DFT results

compound, method, remark, mass density [g/cm3]
glassy Si0.7Y0.3O1.85, r²SCAN+rVV10, a learned potential made the glass, 3.26